DFT results

Compound; Space group; System; Method; Remark; Result
L21 AlCo2Mn; -; Al 2p XPS peak, reference: aluminium, in space group 225; r2SCAN; -; "core-level binding energy referenced to the Fermi level 71.25 eV; core-electron binding energy shift (ΔCEBE) -1.45 eV; initial-state CLS -1.92 eV; relaxation contribution to the binding energy shift 0.47 eV"
antiperovskite InNSc3; Pm-3m, cubic; Sc 2p XPS peak, reference: scandium, in space group 194; r2SCAN; -; "core-level binding energy referenced to the Fermi level 398.64 eV; core-electron binding energy shift (ΔCEBE) 0.34 eV; initial-state CLS 0.22 eV; relaxation contribution to the binding energy shift 0.12 eV"
tetragonal CuO2Sr; -; Sr 3d XPS peak, reference: strontium, in space group 225; r2SCAN; -; "core-level binding energy referenced to the Fermi level 131.26 eV; core-electron binding energy shift (ΔCEBE) -2.94 eV; initial-state CLS -4.13 eV; relaxation contribution to the binding energy shift 1.19 eV"
tetragonal ditantalum boride (Ta2B); I4/mcm, tetragonal; Ta 4f XPS peak, reference: tantalum, in space group 229; r2SCAN; -; "core-level binding energy referenced to the Fermi level 22.19 eV; core-electron binding energy shift (ΔCEBE) 0.59 eV; initial-state CLS 0.40 eV; relaxation contribution to the binding energy shift 0.19 eV"
tetragonal As4Ta5; I4/m, tetragonal; As 3d XPS peak, reference: arsenic, in space group 166; r2SCAN; -; "core-level binding energy referenced to the Fermi level 40.56 eV; core-electron binding energy shift (ΔCEBE) -1.14 eV; initial-state CLS -1.16 eV; relaxation contribution to the binding energy shift 0.02 eV"
tetragonal Pd23Pt6Sb; I4/mmm, tetragonal; Pd 3d XPS peak, reference: palladium, in space group 225; r2SCAN; -; "core-level binding energy referenced to the Fermi level 335.29 eV; core-electron binding energy shift (ΔCEBE) 0.21 eV; initial-state CLS 0.08 eV; relaxation contribution to the binding energy shift 0.13 eV"
tetragonal OSc2Si2Sr2; I4/mmm, tetragonal; Si 2p3/2 XPS peak; HSE06; The crystal has few states at the Fermi level, so the lifted electron may raise that level in the supercell, and the energy with it. In r2SCAN such crystals' lines lay up to 0.8 eV above those with the electron taken out; core-level binding energy referenced to the Fermi level 98.03 eV
tetragonal AlMo4V5; P4/mmm, tetragonal; Mo 3d XPS peak, reference: molybdenum, in space group 229; r2SCAN; -; "core-level binding energy referenced to the Fermi level 227.00 eV; core-electron binding energy shift (ΔCEBE) -0.90 eV; initial-state CLS -0.90 eV; relaxation contribution to the binding energy shift 0.00 eV"
Y6Ru5Rh; Cmmm; Y 3d core level, reference: yttrium, in space group 194; r2SCAN; -; "core-level binding energy referenced to the Fermi level 154.77 eV; core-electron binding energy shift (ΔCEBE) -1.03 eV; initial-state CLS -1.54 eV; relaxation contribution to the binding energy shift 0.51 eV"
stannite-type Cu2HgS4Sn; -; Cu 2p XPS peak, reference: copper, in space group 225; r2SCAN; -; "core-level binding energy referenced to the Fermi level 932.10 eV; core-electron binding energy shift (ΔCEBE) -0.60 eV; initial-state CLS -1.23 eV; relaxation contribution to the binding energy shift 0.64 eV"
hexagonal Nb3S4; P6_3/m, hexagonal; Nb 3d5/2 XPS peak; HSE06; -; core-level binding energy referenced to the Fermi level 202.11 eV
orthorhombic ordered TiGe0.25Si1.75; I2_12_12_1, orthorhombic; Ge 3d5/2 XPS peak; HSE06; -; core-level binding energy referenced to the Fermi level 28.62 eV
ω-zirconium; P6/mmm, hexagonal; Zr 3d XPS peak, reference: zirconium, in space group 194; r2SCAN; -; "core-level binding energy referenced to the Fermi level 178.71 eV; core-electron binding energy shift (ΔCEBE) -0.09 eV; initial-state CLS -0.07 eV; relaxation contribution to the binding energy shift -0.02 eV"
HfIrGe; Pnma; Ir 4f core level, reference: iridium, in space group 225; r2SCAN; -; "core-level binding energy referenced to the Fermi level 60.36 eV; core-electron binding energy shift (ΔCEBE) -0.44 eV; initial-state CLS -0.64 eV; relaxation contribution to the binding energy shift 0.20 eV"
fluorite-type PtSn2; Fm-3m, cubic; Pt 4f XPS peak, reference: platinum, in space group 225; r2SCAN; -; "core-level binding energy referenced to the Fermi level 72.26 eV; core-electron binding energy shift (ΔCEBE) 1.19 eV; initial-state CLS 0.56 eV; relaxation contribution to the binding energy shift 0.62 eV"